First-principles data

crystal; symmetry; theory; result
Ti2Ir2Co2CdGa; P-4m2; OFR2; unit-cell volume (Z = 1) 110.2 Å³
α-GeSe; -; rVV10; "unit-cell volume 199.6 Å³; number of atoms in the cell 8; volume per atom 24.95 Å³"
W2S3Se; Cm; PET-OMat-S+D3(BJ) (machine-learned potential); unit-cell volume (12 atoms) 218.9 Å³
NiNb2O6; P42/mnm; r2SCAN+U; unit-cell volume (18 atoms) 203.8 Å³
ScRu2Bi; Fm-3m; DFT (r2SCAN); unit-cell volume (16 atoms) 270.3 Å³
fluorite-type SrCl2; Fm-3m; PBE+D3(BJ); unit-cell volume (Z = 4) 335.9 Å³
delta-HfN; -; RPBE; "unit-cell volume 95.76 Å³; number of formula units Z 4"
Cu5InTe; P4/mmm; OFR2; unit-cell volume (Z = 1) 109.1 Å³
YScNb2O8; P2; DFT (r2SCAN); "unit-cell volume (12 atoms) 144.3 Å³; volume per atom 12.02 Å³"
ZrTa2O7; Pnna; r2SCAN+rVV10; "unit-cell volume 486.8 Å³; number of formula units Z 4; volume per atom 12.17 Å³"
Ge2As2O7; P-1; hybrid DFT (HSE06); "unit-cell volume 799.0 Å³; number of atoms in the cell 44"
TaReGe; P-62m; DFT (PBEsol); "unit-cell volume 136.9 Å³; number of formula units Z 3"